Computed values

## Al2CuSr (R3m)
r2SCAN results
average volume of strontium atoms by Bader partitioning: 22.1 Å³
average volume of copper atoms by Bader partitioning: 27.7 Å³
average volume of aluminum atoms by Bader partitioning: 21.0 Å³

## ScPoAt (Pmmn)
r2SCAN+rVV10 results
average volume of scandium atoms by Bader partitioning: 12.3 Å³
average volume of polonium atoms by Bader partitioning: 45.4 Å³
average volume of astatine atoms by Bader partitioning: 50.5 Å³

## YWO4Cl (C2/m)
r2SCAN results
average volume of yttrium atoms by Bader partitioning: 12.5 Å³
average volume of tungsten atoms by Bader partitioning: 11.4 Å³
average volume of oxygen atoms by Bader partitioning: 16.3 Å³
average volume of chlorine atoms by Bader partitioning: 31.1 Å³

## Tl2MgSnCl6 (P21/c)
r2SCAN+rVV10 results
average volume of thallium atoms by Bader partitioning: 31.0 Å³
average volume of magnesium atoms by Bader partitioning: 5.5 Å³
average volume of tin atoms by Bader partitioning: 21.3 Å³
average volume of chlorine atoms by Bader partitioning: 30.7 Å³